At the r2SCAN+rVV10 level, I4̄ Cu₂ZnGeTe₄(001) on top of Pm3̄m SrTiO₃(100) shows a work of separation of 0.867 J/m², a shortest distance across of 1.79 Å and an interface dipole of 2.58 eV.
At the r2SCAN+rVV10 level, the CeO₂(110)–Nb(110) interface (remark: this method failed its lab check) shows a work of separation of 2.61 J/m², a work of adhesion (at most twice the metal's surface energy) of 2.61 J/m² and a contact angle of 87 degrees.
According to r2SCAN+rVV10, Pnma PtGe(101) on R-3c AlF3(01-12) (remark: this method failed a lab check: work of separation) has a work of separation of 0.31 J/m².
According to r2SCAN+rVV10, Pnma HfSi(001) on top of Cmce BaB₂Se₆(001) (remark: this method failed a lab check: work of separation) has a work of separation of 1.26 J/m².
According to r2SCAN+rVV10, P-6m2 LiPd(10-11) on P63/mmc Tm(10-11) has a work of separation of 2.82 J/m², a shortest distance across of 2.67 Å and a contact potential of 0.36 eV.
At the r2SCAN+rVV10 level, Pm3̄m NbRh₃(100) on top of I4/mmm NbGa₃(001) shows a work of separation of 5.08 J/m², a shortest distance across of 2.56 Å and a contact potential of -0.01 eV.
According to r2SCAN+rVV10, Os(0001) on Al2O3(0001) (corundum structure) (remark: this method failed a lab check: a work of adhesion's change between two substrates) has a work of separation of 1.04 J/m², a work of adhesion (at most twice the metal's surface energy) of 1.04 J/m² and a contact angle of 136 degrees.
According to r2SCAN+rVV10, I4₁/amd BaCu₂O₂(001) on top of P4/nmm LaCuOSe(102) has a work of separation of 1.17 J/m², a shortest distance across of 1.89 Å and an interface dipole of -1.88 eV.
At the r2SCAN+rVV10 level, Cmcm CaPtO₃(010) on top of P6₃/mmc Zr₂N₂S(0001) shows a work of separation of 1.51 J/m², a shortest distance across of 2.11 Å and an interface dipole of 1.57 eV.
According to r2SCAN+rVV10, P3̄m1 SnS₂(0001) on top of F4̄3m GaP(111)B has a work of separation of 0.462 J/m², a shortest distance across of 2.31 Å and an interface dipole of 0.359 eV.
At the r2SCAN+rVV10 level, F4̄3m ZnS(110) on top of Pm3̄m Ca₃PN(110) shows a work of separation of 1.67 J/m², a shortest distance across of 1.86 Å and an interface dipole of 3.08 eV.
At the r2SCAN+rVV10 level, the C54-type TiSi₂(111)–Pd(001) interface (remark: this method failed its lab check) shows a work of separation of 4.37 J/m², a work of adhesion (at most twice the metal's surface energy) of 4.20 J/m² and a contact angle of 0 degrees.
According to r2SCAN+rVV10, R-3c Ba3W2O9(01-12) on Pnma Ca2Si(011) has a work of separation of 0.83 J/m², a shortest distance across of 2.15 Å and an interface dipole of 0.55 eV.
At the r2SCAN+rVV10 level, the Si-terminated W₅Si₃(110)–Cu(111) interface shows a work of separation of 3.18 J/m², a work of adhesion (at most twice the metal's surface energy) of 3.18 J/m², a contact angle of 44 degrees and a spacing of 1.50 Å.
According to r2SCAN+rVV10, Pm3̄m YPd₃(111) on top of P6₃/mmc MoSe₂(0001) (remark: this method failed a lab check: work of separation) has a work of separation of 1.28 J/m².
According to r2SCAN+rVV10, P2₁/m HfS₃(001) on top of F4̄3m GaSb(110) has a work of separation of 0.244 J/m², a shortest distance across of 3.63 Å and an interface dipole of 0.154 eV.